First-principles data

Formula; Symmetry; Theory; Remark; Result
LaRhSb; P-62m, #189; PBEsol; -; "unit cell volume 200.7 Å³; number of formula units Z 3"
HfTa3NbC5; I4mm; SevenNet-l3i5 (machine-learned potential); -; "unit cell volume 231.0 Å³; number of formula units Z 2"
Y3CoNi2; P4/mmm; r²SCAN; -; "unit cell volume 115.5 Å³; number of formula units Z 1"
tin monocarbide (SnC); Fm-3m, #225; PET-OMAD-S (machine-learned potential); -; "unit cell volume (8 atoms) 106.6 Å³; volume per atom 13.33 Å³"
Hf2Pd9Pt3Sc2; C2/m, #12; PET-OMat-S (machine-learned potential); -; "unit cell volume (Z = 2) 515.7 Å³; volume per atom 16.12 Å³"
ScRhTe; F-43m; MACE-MPA-0 (machine-learned potential); -; unit cell volume (12 atoms) 249.6 Å³
In4CuO7; C2/m; HSE12s; -; "unit cell volume (24 atoms) 322.4 Å³; volume per atom 13.43 Å³"
lutetium vanadate (LuVO4); P2/c, #13; PBEsol; -; "unit cell volume 129.5 Å³; number of atoms in the cell 12; volume per atom 10.79 Å³"
La2O3; Pbcn; PBEsol; -; "unit cell volume (Z = 4) 336.0 Å³; volume per atom 16.80 Å³"
BCo2Ga; C2/m, #12; r²SCAN; -; unit cell volume (Z = 4) 157.9 Å³
Co4NiSi10; R-3m, #166; SevenNet-0 (machine-learned potential); -; unit cell volume (hexagonal axes, 45 atoms) 582.7 Å³
double perovskite barium calcium tungsten oxide; Fm-3m, #225; BEEF-vdW; -; unit cell volume (Z = 4) 614.4 Å³
fluorite-type platinum dialuminide; -; PBEsol; -; unit cell volume (12 atoms) 205.1 Å³
GdInN2; R-3m, #166; PET-OMat-S (machine-learned potential); -; unit cell volume (hexagonal axes, 12 atoms) 171.1 Å³
NaZn13; Fm-3c, #226; SevenNet-l3i5 (machine-learned potential); -; "unit cell volume 1856 Å³; number of formula units Z 8"
In3B2NAs4; Imm2; PBEsol; -; unit cell volume (20 atoms) 384.0 Å³
type-II clathrate Na3Si17; -; RPBE; -; unit cell volume (Z = 8) 3291 Å³
Ge4NbSi4Ti3; C2, #5; r²SCAN; -; unit cell volume (Z = 2) 360.3 Å³
OsB; P-6m2; LDA; -; unit cell volume (Z = 1) 19.97 Å³
NaPt3B; P6/mmm; r²SCAN; -; "unit cell volume 148.0 Å³; number of formula units Z 2; volume per atom 14.80 Å³"
CoPr2Sn4; Amm2, #38; r2SCAN+rVV10; -; unit cell volume (14 atoms) 352.2 Å³
hafnium oxysulfide (HfOS); P4/nmm, #129; r2SCAN+rVV10; -; "unit cell volume 80.28 Å³; number of atoms in the cell 6; volume per atom 13.38 Å³"
aluminum trihydride (AlH3); R-3c, #167; r2SCAN+rVV10; -; "unit cell volume (hexagonal axes) 196.6 Å³; number of formula units Z 6"
Mn2S8Zr3; C2/m, #12; HSE06; -; "unit cell volume (26 atoms) 571.3 Å³; volume per atom 21.97 Å³"
BaMoO8Sr2Ti; R3m, #160; PBEsol; -; "unit cell volume (hexagonal axes) 602.3 Å³; number of formula units Z 3"
stannite-type CZGeSe; -; HSEsol; -; "unit cell volume 340.8 Å³; number of atoms in the cell 16; volume per atom 21.30 Å³"
RuFeP2; Pmc21; r²SCAN; -; "unit cell volume 98.54 Å³; number of formula units Z 2; volume per atom 12.32 Å³"
ScAlTe3; P3m1; PBE+D3(BJ); -; "unit cell volume 150.9 Å³; number of atoms in the cell 5; volume per atom 30.18 Å³"
CdPt2Sr2; Immm, #71; r2SCAN+rVV10; -; "unit cell volume (10 atoms) 244.7 Å³; volume per atom 24.47 Å³"
LaTl2Zn2; I4/mmm, #139; r²SCAN; -; "unit cell volume 237.0 Å³; number of formula units Z 2"
Hf2O8TaTi; Pmmm, #47; PET-OMat-S (machine-learned potential); -; unit cell volume (Z = 1) 144.9 Å³
PtTeCl2; P-1; rev-vdW-DF2; doubtful; "unit cell volume 188.8 Å³; number of formula units Z 2"